Simulation summary

1. triclinic CsZnVP₆O₁₈ (space group No. 1): r2SCAN+U energy above the convex hull 0.0 meV atom⁻¹, crystallographic density Dx 3.01 g/cm³
2. (100)-oriented tetragonal Pd₇CuP₂ surface (space group No. 139), 3.9 Å film: r2SCAN+SOC (remark: doubtful: it includes the strain energy of another functional's geometry) surface energy per unit area 1.29 J/m²
3. monoclinic Au₄GaBi₅ (space group No. 12): r2SCAN+rVV10 5d-projected local density of states at the Fermi level per eV per gold atom 0.083, 4s-projected local density of states at the Fermi level per eV per gallium atom 0.10, 4p-projected local density of states at the Fermi level per eV per gallium atom 0.31, 6s-projected local density of states at the Fermi level per eV per bismuth atom 0.022, 6p-projected local density of states at the Fermi level per eV per bismuth atom 0.54
4. YPd₃/InP(001) metal-semiconductor junction: r2SCAN with HSE06 band edges (remark: this method failed its lab check) electron Schottky barrier 0.41 eV, hole Schottky barrier 0.93 eV
5. Ag4Al (space group I4/m): HISS V/N 17.1 Å³/atom
6. monoclinic Ba₂RhF₈ (space group No. 12): r²SCAN conduction-band density-of-states effective mass 19 m_e, effective density of states for electrons at T = 300 K 2.1e+21 per cm³, E(next same-spin CB) − E(lowest CB) 1.89 eV, m*_DOS,h 26 m_e, VB effective density of states at 300 K 3.3e+21 per cm³, ΔE to next VB (same spin) 0.29 eV
7. triclinic CuMnO₂ (space group No. 2): r²SCAN electron effective mass m* 1.03 m_e
8. Tl2USnSe4 (space group P2/m): r2SCAN+rVV10 shifted to the HSE06 gap refractive index in the long-wavelength limit 3.10, ε∞ 9.64, refractive index at 589 nm 3.62, long-wavelength Δn 0.118, optical anisotropy Δn (589 nm) 0.557, direct absorption edge (α = 1 μm⁻¹) 1.66 eV